Calculated properties

We ran r2SCAN on Au₂BiPd (P4/mmm, #123) and found that its total DOS at the Fermi energy calculated with SOC is 0.39 per eV per atom. We ran r2SCAN on LaMg₃Pt₂ (Immm, #71) and found that its total DOS at the Fermi energy calculated with SOC is 0.41 per eV per atom and its atomisation energy per atom including spin-orbit effects is 3.97 eV atom⁻¹. When Mo₃PtRh₆ (P2₁/m, #11) is calculated with r2SCAN, the total DOS at the Fermi energy calculated with SOC is 0.82 per eV per atom. We ran r2SCAN on Au₅In (Cmmm, #65) and found that its total DOS at the Fermi energy calculated with SOC is 0.31 per eV per atom. When Co13Ir2 (P-1) is calculated with r2SCAN, the total DOS at the Fermi energy calculated with SOC is 0.71 per eV per atom and the atomisation energy per atom including spin-orbit effects is 4.84 eV atom⁻¹. When Au14ZnSn (P4/mmm) is calculated with r2SCAN, the total DOS at the Fermi energy calculated with SOC is 0.32 per eV per atom. When Na₃Pu₃S₈Ta (R3̄m, #166) is calculated with r2SCAN, the total DOS at the Fermi energy calculated with SOC is 0.30 per eV per atom. We ran r2SCAN on Au₄BaGa₄ (P4₂/nmc, #137) and found that its total DOS at the Fermi energy calculated with SOC is 0.40 per eV per atom. We ran r2SCAN on AgLi₂Sn (Fm3̄m, #225) and found that its total DOS at the Fermi energy calculated with SOC is 0.28 per eV per atom. When AgAu₃Y₂ (P4mm, #99) is calculated with r2SCAN, the total DOS at the Fermi energy calculated with SOC is 0.35 per eV per atom. We ran r2SCAN on Hf7B6C3 (Cmmm) and found that its total DOS at the Fermi energy calculated with SOC is 0.20 per eV per atom and its atomisation energy per atom including spin-orbit effects is 7.38 eV atom⁻¹. We ran r2SCAN on Sr3Pd7Pt2 (R-3m) and found that its total DOS at the Fermi energy calculated with SOC is 0.92 per eV per atom. When AgAu₃La₂Sn₄ (P4̄m2, #115) is calculated with r2SCAN, the total DOS at the Fermi energy calculated with SOC is 0.39 per eV per atom. When Ac₄Cu₃GaO₁₂ (Im3̄m, #229) is calculated with r2SCAN, the total DOS at the Fermi energy calculated with SOC is 0.09 per eV per atom. We ran r2SCAN on Hf₃MnN (Cmcm, #63) and found that its total DOS at the Fermi energy calculated with SOC is 0.65 per eV per atom and its atomisation energy per atom including spin-orbit effects is 6.07 eV atom⁻¹. When Pu4Cl5F4 (I4/m) is calculated with r2SCAN, the total DOS at the Fermi energy calculated with SOC is 0.90 per eV per atom. When Hf₃Pt₄Sc (Pm, #6) is calculated with r2SCAN, the total DOS at the Fermi energy calculated with SOC is 0.71 per eV per atom and the atomisation energy per atom including spin-orbit effects is 6.55 eV atom⁻¹. We ran r2SCAN on Be₃NbPt₄ (P4/mmm, #123) and found that its total DOS at the Fermi energy calculated with SOC is 0.26 per eV per atom and its atomisation energy per atom including spin-orbit effects is 5.56 eV atom⁻¹. We ran r2SCAN+rVV10 on SeTeV (C2/m, #12) and found that its total DOS at the Fermi energy calculated with SOC is 0.42 per eV per atom. When CoPt₂Ti₃ (P4/mmm, #123) is calculated with r2SCAN, the total DOS at the Fermi energy calculated with SOC is 0.85 per eV per atom and the atomisation energy per atom including spin-orbit effects is 5.55 eV atom⁻¹. When Ag3SnTe4 (I-42m) is calculated with r2SCAN+rVV10, the total DOS at the Fermi energy calculated with SOC is 0.49 per eV per atom. When Ba₆Pd₂Pt (Pnnm, #58) is calculated with r2SCAN, the total DOS at the Fermi energy calculated with SOC is 0.42 per eV per atom. When EuHg₂ (P6/mmm, #191) is calculated with r2SCAN, the total DOS at the Fermi energy calculated with SOC is 1.00 per eV per atom. When Y3Pd2Sn3 (Cmcm) is calculated with r2SCAN, the total DOS at the Fermi energy calculated with SOC is 0.31 per eV per atom.